DFT results

* CuGe$_{64}$ in R$\bar{3}$m: DFT (PBEsol) bulk modulus K 65 GPa
* Zn$_{2}$NbHf in P4/mmm: r2SCAN meta-GGA maximum ρλ over the transport axes 22.9 ×10⁻¹⁶ Ω m²
* tetradymite-type Sb2Te2Se in R-3m, holes: HSE06+SOC thermopower S with 1e+18 carriers/cm³ at 300 K 146 uV/K, thermopower S with 1e+19 carriers/cm³ at 300 K 90 uV/K, thermopower S with 1e+20 carriers/cm³ at 300 K 111 uV/K
* ZrPu$_{2}$K$_{2}$Se$_{6}$ in C2/m: r²SCAN+rVV10 electron DOS effective mass 3.1 m_0, conduction-band effective DOS at 300 K 1.4e+20 cm^-3, gap to the next-higher conduction band in the same spin channel 0.03 eV, separation between E$_{c}$↑ and E$_{c}$↓ 0.47 eV, effective mass of a hole (m*$_{h}$) 0.62 m_0, m*$_{DOS}$,h 0.73 m_0